{"formula": "F4 Sr1 Zn1", "sg": "I41/a", "case": "under biaxial strain of +1% in the (100) plane", "xc": "HSE06+BSE", "EB of the lowest-lying direct exciton [eV]": 1.664, "photon energy of the first optically allowed exciton resonance [eV]": 5.903, "threshold energy for strong absorption (10 per micrometer) [eV]": 5.765, "reflectivity R(λ = 589 nm) [%]": 4.212, "real refractive index (589 nm)": 1.516, "expt.": "unstrained F4 Sr1 Zn1 (I41/a): refractive index = 1.455 (at 589 nm)"}
{"formula": "Al1 O6 P1 Sc2", "sg": "R3", "case": "in the unit cell of Sc2VAlO6", "xc": "HSE06+BSE", "EB of the lowest-lying direct exciton [eV]": 1.111, "photon energy of the first optically allowed exciton resonance [eV]": 3.027, "index of refraction at 589 nm (excitons included)": 2.145}
{"formula": "O6 S2 Zr1", "sg": "P-3m1", "xc": "HSE06+BSE", "EB of the lowest-lying direct exciton [eV]": 1.103, "photon energy of the first optically allowed exciton resonance [eV]": 4.214, "threshold energy for strong absorption (10 per micrometer) [eV]": 4.339, "reflectivity R(λ = 589 nm) [%]": 10.54, "real refractive index (589 nm)": 1.961}
{"formula": "boron monosulfide", "sg": "P-3m1", "case": "in the unit cell of BSe", "xc": "HSE06+BSE", "EB of the lowest-lying direct exciton [eV]": 0.409, "photon energy of the first optically allowed exciton resonance [eV]": 3.182, "index of refraction at 589 nm (excitons included)": 2.638}
{"formula": "Ba2 Gd1 O6 Sb1", "sg": "Fm-3m", "xc": "HSE06+BSE", "remark": "doubtful", "EB of the lowest-lying direct exciton [eV]": 0.713, "index of refraction at 589 nm (excitons included)": 2.042}
{"formula": "F6 N1 O2 P1", "sg": "Cmmm", "case": "under 1 GPa", "xc": "HSE06+BSE", "EB of the lowest-lying direct exciton [eV]": 2.924, "photon energy of the first optically allowed exciton resonance [eV]": 3.921}
{"formula": "CaSrBiAsO6", "sg": "R3", "xc": "HSE06+BSE", "EB of the lowest-lying direct exciton [eV]": 0.404, "photon energy of the first optically allowed exciton resonance [eV]": 3.486, "index of refraction at 589 nm (excitons included)": 2.339}
{"formula": "vacancy-ordered double perovskite caesium hexachloroplumbate(IV)", "sg": "Fm-3m", "case": "in the unit cell of Cs2GeCl6", "xc": "evGW+BSE", "EB of the lowest-lying direct exciton [eV]": 1.280, "photon energy of the first optically allowed exciton resonance [eV]": 3.349, "index of refraction at 589 nm (excitons included)": 1.799}
{"formula": "palmierite-type Ba3Nb2O8", "sg": "R-3m", "xc": "HSE06+BSE", "EB of the lowest-lying direct exciton [eV]": 1.226, "photon energy of the first optically allowed exciton resonance [eV]": 5.099, "index of refraction at 589 nm (excitons included)": 1.993}
{"formula": "Al2 Li1 O6 Ta1", "sg": "Pnnm", "xc": "HSE06+BSE", "EB of the lowest-lying direct exciton [eV]": 1.095, "photon energy of the first optically allowed exciton resonance [eV]": 4.820, "index of refraction at 589 nm (excitons included)": 2.047}
{"formula": "Ba2 O6 Ti1 Zr1", "sg": "Amm2", "xc": "HSE06+BSE", "EB of the lowest-lying direct exciton [eV]": 0.807, "index of refraction at 589 nm (excitons included)": 2.230}
{"formula": "potassium aurate(III)", "sg": "Cmcm", "xc": "HSE06+BSE", "EB of the lowest-lying direct exciton [eV]": 2.281}
{"formula": "InGe2NbO8", "sg": "I-4m2", "xc": "HSE06+BSE", "EB of the lowest-lying direct exciton [eV]": 0.577, "photon energy of the first optically allowed exciton resonance [eV]": 4.242, "index of refraction at 589 nm (excitons included)": 2.253}
{"formula": "strontium dioxide", "sg": "Pnma", "case": "under biaxial strain of -1.6% in the (001) plane", "xc": "HSE06+BSE", "EB of the lowest-lying direct exciton [eV]": 2.572}
{"formula": "alpha-quartz germanium(IV) oxide", "xc": "HSE06+BSE", "EB of the lowest-lying direct exciton [eV]": 0.836, "photon energy of the first optically allowed exciton resonance [eV]": 4.564, "index of refraction at 589 nm (excitons included)": 1.808, "expt.": "refractive index = 1.735 (quartz)"}
{"formula": "aluminum orthotantalate", "sg": "F-43m", "case": "in the unit cell of AlVO4", "xc": "HSE06+BSE", "EB of the lowest-lying direct exciton [eV]": 1.617, "photon energy of the first optically allowed exciton resonance [eV]": 5.207, "index of refraction at 589 nm (excitons included)": 1.601}
{"formula": "Ca1 Mg1 O8 S2", "sg": "P-3m1", "xc": "HSE06+BSE", "EB of the lowest-lying direct exciton [eV]": 1.181, "photon energy of the first optically allowed exciton resonance [eV]": 6.797, "index of refraction at 589 nm (excitons included)": 1.662}
{"formula": "O8 Ta1 Ti2 Y1", "sg": "I-4m2", "case": "in the unit cell of LaTi2TaO8", "xc": "HSE06+BSE", "EB of the lowest-lying direct exciton [eV]": 0.432, "index of refraction at 589 nm (excitons included)": 2.321}
{"formula": "Al3 B1 N6 Sc2", "sg": "R3", "case": "under biaxial strain of +1% in the (0001) plane", "xc": "HSE06+BSE", "EB of the lowest-lying direct exciton [eV]": 0.583, "photon energy of the first optically allowed exciton resonance [eV]": 4.090, "index of refraction at 589 nm (excitons included)": 2.500}
{"formula": "lithium metaniobate", "sg": "P4mm", "xc": "HSE06+BSE", "EB of the lowest-lying direct exciton [eV]": 0.603, "photon energy of the first optically allowed exciton resonance [eV]": 3.575, "threshold energy for strong absorption (10 per micrometer) [eV]": 3.474, "reflectivity R(λ = 589 nm) [%]": 13.95, "real refractive index (589 nm)": 2.192, "expt.": "LiNbO3 (R3c): refractive index = 2.272 (single crystal, at 700 nm)"}
{"formula": "gallium orthovanadate", "sg": "Cmcm", "case": "[100] axis strained uniaxially by -1.5%", "xc": "HSE06+BSE", "EB of the lowest-lying direct exciton [eV]": 1.104, "photon energy of the first optically allowed exciton resonance [eV]": 3.984, "index of refraction at 589 nm (excitons included)": 2.149}
{"formula": "F8 Nb1 Tl1", "sg": "Amm2", "xc": "G0W0+BSE", "EB of the lowest-lying direct exciton [eV]": 1.178, "reflectivity R(λ = 589 nm) [%]": 7.160, "real refractive index (589 nm)": 1.731}
{"formula": "Br4 Cl2 In1 Lu1", "sg": "C2", "case": "in the unit cell of YLuCl2Br4", "xc": "HSE06+BSE", "remark": "doubtful", "EB of the lowest-lying direct exciton [eV]": 1.253, "photon energy of the first optically allowed exciton resonance [eV]": 2.836, "index of refraction at 589 nm (excitons included)": 2.013}
{"formula": "barium dioxide", "sg": "Immm", "xc": "HSE06+BSE", "EB of the lowest-lying direct exciton [eV]": 1.513, "photon energy of the first optically allowed exciton resonance [eV]": 2.497}
{"formula": "alpha-MgH2", "sg": "P42/mnm", "case": "at 4.5 GPa", "xc": "HSE06+BSE", "EB of the lowest-lying direct exciton [eV]": 0.573, "photon energy of the first optically allowed exciton resonance [eV]": 5.647, "index of refraction at 589 nm (excitons included)": 2.206, "expt.": "MgH2 (P42/mnm) at ambient pressure: refractive index = 1.95 (at 589 nm, middle principal value)"}
{"formula": "carbon dioxide", "sg": "C2", "case": "-3% biaxial strain parallel to (001), zero out-of-plane strain", "xc": "HSE06+BSE", "EB of the lowest-lying direct exciton [eV]": 1.718, "photon energy of the first optically allowed exciton resonance [eV]": 8.510, "index of refraction at 589 nm (excitons included)": 1.709, "expt.": "unstrained CO2 (solid, Pa-3): refractive index = 1.41 (at 589 nm)"}
{"formula": "AgTl2GaF6", "sg": "P-3m1", "xc": "HSE06+BSE", "EB of the lowest-lying direct exciton [eV]": 2.091, "index of refraction at 589 nm (excitons included)": 1.828}
{"formula": "O4 Sc2 Zn1", "sg": "R3m", "xc": "HSE06+BSE", "EB of the lowest-lying direct exciton [eV]": 0.521, "photon energy of the first optically allowed exciton resonance [eV]": 4.340, "index of refraction at 589 nm (excitons included)": 2.032}
{"formula": "C6H12N2O4", "sg": "P-1", "case": "under 2 GPa", "xc": "HSE06+BSE", "EB of the lowest-lying direct exciton [eV]": 2.535}
{"formula": "zircon lutetium vanadate", "case": "uniaxially strained by +2.4% along [001], zero transverse strain", "xc": "HSE06+BSE", "remark": "doubtful", "EB of the lowest-lying direct exciton [eV]": 1.077, "photon energy of the first optically allowed exciton resonance [eV]": 3.886, "index of refraction at 589 nm (excitons included)": 2.196}
{"formula": "LuBiV2O8", "sg": "I-4m2", "xc": "HSE06+BSE", "remark": "doubtful", "EB of the lowest-lying direct exciton [eV]": 1.034, "photon energy of the first optically allowed exciton resonance [eV]": 3.413, "index of refraction at 589 nm (excitons included)": 2.320}
{"formula": "F6 Pb1 Zn1", "sg": "R-3", "case": "uniaxially strained by +3% along [1-100], zero transverse strain", "xc": "G0W0+BSE", "EB of the lowest-lying direct exciton [eV]": 0.992, "index of refraction at 589 nm (excitons included)": 1.578}